Simulation summary

* TiNiZnAl (space group No. 216): r2SCAN V/N 13.4 A^3/atom
* ScSbO4 (space group No. 88): MACE-MPA-0 (machine-learned potential) V/N 11.5 A^3/atom
* Cr2Pd3Pt3 (space group No. 69): r2SCAN (remark: not the ground state) V/N 14.8 A^3/atom
* Nb4S7Se (space group Cm): HSE06+D3(BJ) V/N 18.6 A^3/atom
* Ba2Cu2SSe2 (space group No. 2): PET-OMat-S+D3(BJ) (machine-learned potential) V/N 23.8 A^3/atom
* HfWGa4 (space group F-43m): PBEsol V/N 15.4 A^3/atom
* Ti5ZnIn4 (space group No. 123): r2SCAN V/N 18.3 A^3/atom
* Na3Eu3GaSb4 (space group No. 186): r2SCAN+rVV10 V/N 30.8 A^3/atom
* CdZn2F6 (space group No. 60): r2SCAN V/N 12.1 A^3/atom
* Cs2PbTe4 (space group No. 62): r2SCAN+rVV10 V/N 42.1 A^3/atom
* Er3CoGaS7 (space group No. 173): r2SCAN V/N 20.0 A^3/atom
* CoPd2In2 (space group No. 156): PBEsol V/N 17.3 A^3/atom
* AuCuSb (space group No. 198): BEEF-vdW V/N 20.6 A^3/atom
* MnAuZn3 (space group No. 63): r2SCAN V/N 14.9 A^3/atom
* SrMg2Ga2 (space group No. 139): r2SCAN V/N 24.0 A^3/atom
* HfMo6P4 (space group P-6m2): MACE-MPA-0 (machine-learned potential) V/N 14.5 A^3/atom
* InAlN2 (space group No. 31): r2SCAN+D3(BJ)+SOC V/N 12.6 A^3/atom
* Tl2GaVCl6 (space group P-1): r2SCAN+U+rVV10 V/N 26.5 A^3/atom
* Cs6Ga13Ge13As8 (space group No. 216): r2SCAN+rVV10 V/N 24.3 A^3/atom
* MgTiVN3 (space group No. 186): r2SCAN V/N 9.2 A^3/atom
* ZnAl2SiP4 (space group No. 121): MACE-MPA-0+D3(BJ) (machine-learned potential) V/N 19.7 A^3/atom
* C18H32CdN6O8 (space group No. 5): r2SCAN+rVV10 V/N 9.2 A^3/atom
* La2Cu3AgSn4 (space group No. 115): r2SCAN V/N 22.2 A^3/atom
* CsCdAs (space group No. 129): LAK V/N 33.5 A^3/atom